We ran r2SCAN meta-GGA on Bi3As5Se12 in No. 6 and found that its volume of the unit cell (Z = 1) is 560.8 Å³. We ran MS0 on Ti2Pt2AlSb in I-42d and found that its volume of the unit cell is 446.8 Å³ and its number of atoms in the cell is 24. We ran r2SCAN meta-GGA on Ir5Si4 in P-3m1 and found that its volume of the unit cell is 135.7 Å³ and its number of formula units Z is 1. When V2O5 (vanadium pentoxide) in No. 62 is calculated with r2SCAN+rVV10, the volume of the unit cell (Z = 4) is 346.4 Å³. When Ba2OS in No. 156 is calculated with MACE-MPA-0 (machine-learned potential), the volume of the unit cell (Z = 1) is 139.3 Å³. When NF3 (nitrogen trifluoride) in No. 147 is calculated with rev-vdW-DF2, the volume of the unit cell is 122.4 Å³, the number of formula units Z is 2 and the volume per atom is 15.30 Å³. When Zr2Si2SO7 in Cm is calculated with r2SCAN meta-GGA, the volume of the unit cell (24 atoms) is 296.5 Å³. When ordered InAs0.25P0.25Sb0.5 in No. 8 is calculated with vdW-DF-cx, the volume of the unit cell is 502.1 Å³, the number of atoms in the cell is 16 and the volume per atom is 31.38 Å³. When ordered HgCl0.5I0.5 in No. 107 is calculated with SevenNet-0+D3(BJ) (machine-learned potential), the volume of the unit cell (8 atoms) is 251.3 Å³. When TiRh3 in Pm-3m is calculated with optB86b-vdW, the volume of the unit cell is 55.84 Å³ and the number of atoms in the cell is 4. When Hf2P in Pnnm is calculated with r2SCAN meta-GGA, the volume of the unit cell is 660.2 Å³ and the number of formula units Z is 12. When Pt2Ni3Pb4 in No. 156 is calculated with r2SCAN-L, the volume of the unit cell is 175.6 Å³, the number of formula units Z is 1 and the volume per atom is 19.51 Å³. We ran r2SCAN meta-GGA on Be2CdHgS4 in I-4 and found that its volume of the unit cell is 305.9 Å³ and its number of formula units Z is 2. When LiZn2InS4 in I-42m is calculated with HSE06 hybrid DFT, the volume of the unit cell is 339.2 Å³, the number of atoms in the cell is 16 and the volume per atom is 21.20 Å³. We ran SevenNet-0 (machine-learned potential) on Ta2CoSi2 in No. 12 and found that its volume of the unit cell (Z = 4) is 281.2 Å³ and its volume per atom is 14.06 Å³. When ScRh2Al in No. 225 is calculated with r2SCAN meta-GGA, the volume of the unit cell (16 atoms) is 236.5 Å³ and the volume per atom is 14.78 Å³. When Ca10(O2)(PO4)6 in P-3 is calculated with HSE06 hybrid DFT, the volume of the unit cell (42 atoms) is 522.9 Å³. When Tm5NiBi9 in No. 85 is calculated with DFT (PBE), the volume of the unit cell is 860.4 Å³ and the number of atoms in the cell is 30. When Cu2MnSiTe4 in No. 121 is calculated with r2SCAN meta-GGA, the volume of the unit cell is 436.0 Å³ and the number of formula units Z is 2. We ran r2SCAN meta-GGA on Sr2Rh4IrB4 in No. 69 and found that its volume of the unit cell (Z = 4) is 626.6 Å³ and its volume per atom is 14.24 Å³. When Mg2NiP2 in Cmmm is calculated with r2SCAN+rVV10, the volume of the unit cell is 162.5 Å³, the number of atoms in the cell is 10 and the volume per atom is 16.25 Å³. We ran MACE-MPA-0+D3(BJ) (machine-learned potential) on WMo2Se6 in Cm and found that its volume of the unit cell is 364.8 Å³ and its number of atoms in the cell is 18. When MnHgS2 in No. 26 is calculated with HSE03 (remark: not the ground state), the volume of the unit cell (8 atoms) is 194.1 Å³. We ran GFN1-xTB (tight binding) on zinc-blende GaP in F-43m and found that its volume of the unit cell is 180.3 Å³ and its number of atoms in the cell is 8.